{"compound": "rhombohedral Sc2SeP", "space_group": "R-3m", "method": "HSE06", "lowest optical phonon at the zone centre (negative if imaginary) [cm⁻¹]": 169.7}
{"compound": "zinc-blende boron arsenide", "system": "uniaxial strain ε = -0.8% along [110]", "method": "GFN1-xTB (tight binding)", "lowest optical phonon at the zone centre (negative if imaginary) [cm⁻¹]": 703.9}
{"compound": "tetragonal ordered Hf1.5Ti0.5Pd", "space_group": "P4mm", "system": "(001) in-plane biaxial strain of -2.4%", "method": "r²SCAN", "lowest optical phonon at the zone centre (negative if imaginary) [cm⁻¹]": 61.41}
{"compound": "rhombohedral AuYSTe", "space_group": "R-3m", "system": "lattice parameters set to LaAuSTe values", "method": "r2SCAN+D3(BJ)", "lowest optical phonon at the zone centre (negative if imaginary) [cm⁻¹]": 18.96}
{"compound": "Zr3CuZn2", "space_group": "P4/mmm", "method": "HSE06", "lowest optical phonon at the zone centre (negative if imaginary) [cm⁻¹]": 95.49}
{"compound": "tetragonal yttrium tantalate", "space_group": "P-4m2", "method": "PBEsol", "lowest optical phonon at the zone centre (negative if imaginary) [cm⁻¹]": -163.2}
{"compound": "monoclinic ordered PbGe0.75Sn0.25", "space_group": "Cm", "method": "MACE-MPA-0 (machine-learned potential)", "remark": "doubtful: it relaxed to a cell whose proportions differ from the given one's by over 8%", "lowest optical phonon at the zone centre (negative if imaginary) [cm⁻¹]": 13.93}
{"compound": "orthorhombic AuTa", "space_group": "Cmcm", "system": "lattice parameters set to TaPt values", "method": "HSE06", "lowest optical phonon at the zone centre (negative if imaginary) [cm⁻¹]": 62.02}
{"compound": "monoclinic ordered ZnS0.75Te0.25", "space_group": "Pm", "method": "Stillinger-Weber (force field)", "lowest optical phonon at the zone centre (negative if imaginary) [cm⁻¹]": 80.57}
{"compound": "monoclinic ordered InTe0.25Se0.5S0.25", "space_group": "Pm", "method": "HSE06+D3(BJ)", "lowest optical phonon at the zone centre (negative if imaginary) [cm⁻¹]": 40.13}
{"compound": "MgYScPt2", "space_group": "I-4m2", "method": "PBEsol", "lowest optical phonon at the zone centre (negative if imaginary) [cm⁻¹]": 70.44}
{"compound": "NiSi2", "space_group": "Fm-3m", "system": "+3.6% biaxial strain in the (111) plane, other dimensions held", "method": "GFN1-xTB (tight binding)", "lowest optical phonon at the zone centre (negative if imaginary) [cm⁻¹]": 104.5}
{"compound": "hexagonal Al3Cu2RhZr3", "space_group": "P-62m", "method": "HSE06", "lowest optical phonon at the zone centre (negative if imaginary) [cm⁻¹]": 123.9}
{"compound": "AlGa", "space_group": "R-3m", "system": "-1% biaxial strain in the (0001) plane", "method": "LDA", "remark": "doubtful: the k-mesh, or the interpolation on it, may be too coarse", "lowest optical phonon at the zone centre (negative if imaginary) [cm⁻¹]": 87.44}
{"compound": "rhombohedral Ga2SbSe", "space_group": "R-3m", "method": "r²SCAN", "lowest optical phonon at the zone centre (negative if imaginary) [cm⁻¹]": 39.29}
{"compound": "CoIr3Sb4Te4", "space_group": "R3", "system": "+2.4% biaxial strain in the (0001) plane, other dimensions held", "method": "PBEsol", "lowest optical phonon at the zone centre (negative if imaginary) [cm⁻¹]": 86.47}